First-principles data

HfTi2InC (hafnium titanium indium carbide) in P4/mmm by PBEsol+DMFT => electronic specific-heat coefficient γ 11.310 mJ/(mol K²)
rhombohedral Bi by PET-OMAD-S (machine-learned potential) => softest optical mode frequency at q = 0 (negative if unstable) 64.16 1/cm, linear CTE α_avg (300 K) 10.84 10⁻⁶/K, Grüneisen γ(300 K) 0.913, isobaric heat capacity at room temperature 24.89 J/(mol K), entropy at 298.15 K 54.98 J/(mol K); vs experiment: linear thermal expansion coefficient = 14 10⁻⁶/K (293 K), Grüneisen parameter = 1.1, heat capacity = 26 J/(mol K) (294 K, approximate value), standard entropy = 56.74 J/(mol K) (298.15 K)
Dy3NiAlS7 (dysprosium nickel aluminum sulfide) in P6_3 by r2SCAN => molar heat capacity at constant volume at 50 K 70 J/(mol K), molar heat capacity at constant volume at 100 K 158 J/(mol K), molar heat capacity at constant volume at 200 K 242 J/(mol K), molar heat capacity at constant volume at 298 K 270 J/(mol K), molar heat capacity at constant volume at 600 K 292 J/(mol K), molar heat capacity at constant volume at 1000 K 296 J/(mol K)
Y4Ni3Pt intermetallic in Pm by r2SCAN => E_hull 1 meV atom⁻¹, atomisation energy per atom 5.13 eV/atom, DOS at the Fermi level 0.70 per eV per atom, bare electronic specific heat coefficient γ 13.20 mJ/(mol K²), crystallographic density Dx 7.30 g/cc, DFT+SOC formation energy -0.613 eV/atom
Ca4IrGe in C2/c by r2SCAN => E_hull 48 meV atom⁻¹, atomisation energy per atom 3.72 eV/atom, DOS at the Fermi level 0.49 per eV per atom, bare electronic specific heat coefficient γ 6.90 mJ/(mol K²), crystallographic density Dx 4.20 g/cc, DFT+SOC formation energy -0.487 eV/atom
NiPd8Cu2 intermetallic in C2/m by r2SCAN => E_hull 19 meV atom⁻¹, atomisation energy per atom 4.15 eV/atom, DOS at the Fermi level 0.91 per eV per atom, bare electronic specific heat coefficient γ 23.5 mJ/(mol K²), crystallographic density Dx 11.12 g/cc
Bi2OS2 in P4/nmm by r²SCAN+rVV10, harmonic, at constant volume => molar heat capacity at constant volume at 298 K (harmonic, r²SCAN) 114.5 J/(mol K)
RhInSn intermetallic in Ima2 by PBEsol+DMFT => electronic specific-heat coefficient γ 3.342 mJ/(mol K²)
Y2IrNiAl intermetallic in Imm2, (100) surface plane, slab thickness = 4.1 Å by PBEsol+DMFT => electronic specific-heat coefficient γ 8.245 mJ/(mol K²)
Ti3TaRh4 intermetallic in Pmma by r2SCAN => E_hull 61 meV atom⁻¹, atomisation energy per atom 6.17 eV/atom, DOS at the Fermi level 0.81 per eV per atom, bare electronic specific heat coefficient γ 15.36 mJ/(mol K²), crystallographic density Dx 10.15 g/cc, DFT+SOC formation energy -0.702 eV/atom
Ni3N (nickel nitride) in P6_322 by r2SCAN => molar heat capacity at constant volume at 50 K 14.8 J/(mol K), molar heat capacity at constant volume at 100 K 43.6 J/(mol K), molar heat capacity at constant volume at 200 K 71.2 J/(mol K), molar heat capacity at constant volume at 298 K 83.2 J/(mol K), molar heat capacity at constant volume at 600 K 94.8 J/(mol K), molar heat capacity at constant volume at 1000 K 98.0 J/(mol K)
W3Mn20C6 (tungsten manganese carbide) in R-3m by r2SCAN => E_hull 167 meV atom⁻¹, atomisation energy per atom 4.54 eV/atom, DOS at the Fermi level 0.61 per eV per atom, bare electronic specific heat coefficient γ 41.5 mJ/(mol K²), crystallographic density Dx 9.15 g/cc, DFT+SOC formation energy 0.092 eV/atom
TaNb2N3 in R32 by PET-OMAD-S (machine-learned potential) => entropy at 298.15 K 98.88 J/(mol K)
NiZn2Si (nickel zinc silicide) in I4/mmm by PBEsol+DMFT => electronic specific-heat coefficient γ 3.680 mJ/(mol K²)
HfAuSi in Pnma by r2SCAN => E_hull 33 meV atom⁻¹, atomisation energy per atom 5.39 eV/atom, DOS at the Fermi level 0.38 per eV per atom, bare electronic specific heat coefficient γ 2.70 mJ/(mol K²), crystallographic density Dx 13.15 g/cc, DFT+SOC formation energy -0.602 eV/atom
NaSrFeF6 (sodium strontium iron fluoride) in P2_12_12_1 by r²SCAN+U => S_vib at 50 K 23.4 J/(mol K), S_vib at 100 K 72.9 J/(mol K), S_vib at 200 K 166.5 J/(mol K), S_vib at 298 K 239.4 J/(mol K), S_vib at 600 K 384.3 J/(mol K), S_vib at 1000 K 495.9 J/(mol K)
HfNbCN in Pmma by PBEsol+DMFT => electronic specific-heat coefficient γ 2.384 mJ/(mol K²)
PtV2Te6 (platinum vanadium telluride) in C2/m by PBEsol+DMFT => electronic specific-heat coefficient γ 56.295 mJ/(mol K²)
Fe2Pd4Pt3 intermetallic in C2/m by r2SCAN => E_hull 35 meV atom⁻¹, atomisation energy per atom 4.94 eV/atom, DOS at the Fermi level 0.79 per eV per atom, bare electronic specific heat coefficient γ 16.65 mJ/(mol K²), crystallographic density Dx 14.2 g/cc, DFT+SOC formation energy -0.176 eV/atom
MnIr3 intermetallic in Pmmn by r2SCAN => E_hull 58 meV atom⁻¹, atomisation energy per atom 6.34 eV/atom, DOS at the Fermi level 1.02 per eV per atom, bare electronic specific heat coefficient γ 9.68 mJ/(mol K²), crystallographic density Dx 18.84 g/cc, DFT+SOC formation energy -0.200 eV/atom
CrPt12Al3 in P4/mmm by r2SCAN => E_hull 16 meV atom⁻¹, atomisation energy per atom 5.77 eV/atom, DOS at the Fermi level 0.89 per eV per atom, bare electronic specific heat coefficient γ 33.8 mJ/(mol K²), crystallographic density Dx 17.42 g/cc, DFT+SOC formation energy -0.597 eV/atom
CaLaPd2P2 (calcium lanthanum palladium phosphide) in P6_3/mmc by r2SCAN => E_hull 0.0 meV atom⁻¹, atomisation energy per atom 4.80 eV/atom, DOS at the Fermi level 0.23 per eV per atom, bare electronic specific heat coefficient γ 3.30 mJ/(mol K²), crystallographic density Dx 6.15 g/cc
olivine-type Mg2SiS4 by r2SCAN => molar heat capacity at constant volume at 50 K 23.8 J/(mol K), molar heat capacity at constant volume at 100 K 72.8 J/(mol K), molar heat capacity at constant volume at 200 K 128.1 J/(mol K), molar heat capacity at constant volume at 298 K 149.8 J/(mol K), molar heat capacity at constant volume at 600 K 167.3 J/(mol K), molar heat capacity at constant volume at 1000 K 172.2 J/(mol K)
TaTc intermetallic in Pm-3m by a learned potential, harmonic, on a structure that the potential relaxed and DFT didn't => upper edge divided by lower edge of the lowest-frequency gap in the phonon spectrum computed with a machine-learning force field (1 without a gap) 1, zero-point vibrational energy (ZPVE) from a machine-learning interatomic potential 34.3 meV atom⁻¹, S_vib (298 K, MLIP) 60.0 J/(mol K)